{"formula": "orthorhombic LaScO3", "sg": "Pnma", "xc": "r2SCAN meta-GGA", "unit cell volume (Z = 4) [Å³]": 266.4}
{"formula": "PdPtF8", "sg": "Imm2", "xc": "DFT (PBEsol)", "volume of the unit cell (Z = 2) [Å³]": 256.5, "volume per atom [Å³]": 12.82}
{"formula": "Sc(OH)2Br", "sg": "Pnma", "xc": "r²SCAN+rVV10", "unit cell volume (Z = 4) [Å³]": 270.7}
{"formula": "Sb", "sg": "C2/m", "xc": "optB88-vdW", "unit cell volume [Å³]": 136.6, "number of atoms in the cell": 4}
{"formula": "IrSiGe", "sg": "Pmn21", "xc": "PET-OMat-S (machine-learned potential)", "volume of the unit cell [Å³]": 99.70, "number of formula units Z": 2}
{"formula": "Tl3Y(BO3)2", "sg": "P-3m1", "xc": "r2SCAN meta-GGA", "conventional cell volume [Å³]": 190.7, "number of formula units Z": 1, "volume per atom [Å³]": 15.89}
{"formula": "Cd4Be3S6Se", "sg": "R3m", "xc": "r2SCAN meta-GGA", "volume of the conventional unit cell (hexagonal axes, 42 atoms) [Å³]": 879.5}
{"formula": "TiV4PdSb2", "sg": "P-4m2", "xc": "r2SCAN meta-GGA", "volume of the unit cell (Z = 1) [Å³]": 127.8}
{"formula": "LiScPtSn", "sg": "F-43m", "xc": "r2SCAN meta-GGA", "conventional cell volume (16 atoms) [Å³]": 272.5, "volume per atom [Å³]": 17.03}
{"formula": "UAsSe4", "sg": "P2/m", "xc": "r²SCAN+rVV10", "conventional cell volume [Å³]": 165.2, "number of formula units Z": 1, "volume per atom [Å³]": 27.54}
{"formula": "KCuZrTeSe2", "sg": "C2/m", "xc": "r2SCAN meta-GGA", "unit cell volume (24 atoms) [Å³]": 645.4}
{"formula": "KCuAlF6", "sg": "P-42_1m", "xc": "r²SCAN+rVV10", "cell volume (Z = 2) [Å³]": 230.8}
{"formula": "Hf3Zn2In", "sg": "P4/mmm", "xc": "r2SCAN meta-GGA", "unit cell volume (6 atoms) [Å³]": 113.5}
{"formula": "NaNi2GeO6", "sg": "P1", "xc": "r²SCAN+rVV10", "volume of the unit cell (Z = 1) [Å³]": 114.9}
{"formula": "Ta2NbC3", "sg": "P-6m2", "xc": "PET-OMat-S (machine-learned potential)", "unit-cell volume [Å³]": 159.3, "number of atoms in the cell": 12, "volume per atom [Å³]": 13.27}
{"formula": "Sb2Te3", "sg": "R-3c", "xc": "r²SCANh", "cell volume (hexagonal axes) [Å³]": 1076, "number of formula units Z": 6}
{"formula": "K2Cr2TiTe6", "sg": "C2/m", "xc": "r²SCAN+rVV10", "unit-cell volume [Å³]": 681.3, "number of atoms in the cell": 22}
{"formula": "RaNbO3", "sg": "P6_3/mmc", "xc": "HSE06 hybrid DFT", "unit-cell volume (20 atoms) [Å³]": 299.6}
{"formula": "CsLiOsO4", "sg": "I-4", "xc": "r2SCAN meta-GGA", "cell volume V [Å³]": 297.9, "number of atoms in the cell": 14, "volume per atom [Å³]": 21.28}
{"formula": "alpha-NbO2", "sg": "I4_1/a", "xc": "CAM-B3LYP", "unit cell volume (Z = 32) [Å³]": 1124}
{"formula": "AgSbO3", "sg": "Fd-3m", "xc": "B3LYP", "unit cell volume (80 atoms) [Å³]": 1122, "volume per atom [Å³]": 14.03}
{"formula": "CdZn5O6", "sg": "P3m1", "xc": "DFT (PBEsol)", "cell volume (Z = 1) [Å³]": 149.3}
{"formula": "B2 LaAg", "xc": "PBE0", "unit cell volume [Å³]": 56.56, "number of atoms in the cell": 2}
{"formula": "Pt8Cu", "sg": "I4/mmm", "xc": "EAM (force field)", "volume of the conventional unit cell [Å³]": 261.9, "number of atoms in the cell": 18, "volume per atom [Å³]": 14.55}